When Mg3Ni2Ga2 in Pbcm is calculated with r²SCAN, the average QTAIM atomic volume of Mg is 6.6 Å³, the average QTAIM atomic volume of Ni is 22.3 Å³ and the average QTAIM atomic volume of Ga is 24.8 Å³. When triclinic Nb2OTe4Cl10 in No. 2 is calculated with r2SCAN+rVV10, the energy separation ΔE to the next valence band is 0.14 eV. When monoclinic SrMoF6 in No. 12 is calculated with HSE, the largest magnitude of the magnetisation integrated over one Mo-centred atomic sphere is 1.10 μ_B. We ran r²SCAN on orthorhombic SrRhZn in No. 62 and found that its electronic DOS at the Fermi energy is 0.43 per eV per atom. When holes in Ca3AlN3 in P21/c is calculated with r2SCAN + SOC (remark: The holes are so heavy that they may hop rather than move in bands, which the calculation assumes), the thermoelectric power (TEP) at 600 K with doping of 1e+18 per cubic centimetre is 806 uV/K, the thermoelectric power (TEP) at 600 K with doping of 1e+19 per cubic centimetre is 608 uV/K, the thermoelectric power (TEP) at 600 K with doping of 1e+20 per cubic centimetre is 410 uV/K and the thermoelectric power (TEP) at 600 K with doping of 1e+21 per cubic centimetre is 212 uV/K. We ran r²SCAN on the (110) surface of Fe3Ir in Fm-3m and found that its electron work function is 4.90 eV. We ran r²SCAN on TaFeGa in Imma and found that its bulk modulus B is 189 GPa. We ran HSE on the (101) surface of Mg2Sc2Ir4B in I4/mmm (18.7 Å film) and found that its electron work function is 4.10 eV. When rhombohedral MgNi2Sn4 in No. 166 is calculated with r²SCAN, the interband imaginary permittivity ε″ at 3 eV is 17 and the interband imaginary permittivity ε″ at 5 eV is 7.2. When triclinic K2Mg(H2P2O7)2·2H2O in No. 2 (at 300 K) is calculated with r²SCAN, the percentage ratio of third-order to harmonic forces under classical thermal sampling is 16. When hexagonal HfNiAl in No. 189 is calculated with r²SCAN, the net magnetic moment μ is 0.00 μB per atom. We ran r²SCAN on rhombohedral Hf2CrFe3 in No. 166 and found that its net magnetic moment μ is 0.00 μB per atom.